DFT results

When tetragonal Li₂RaGeSe₄ (No. 121) is calculated with PBEsol, the unit cell volume (Z = 2) is 415.1 Å³ and the volume per atom is 25.94 Å³.

When orthorhombic Ca₂NbO₄ (No. 55) is calculated with r²SCANh, the unit cell volume (28 atoms) is 352.5 Å³ and the volume per atom is 12.59 Å³.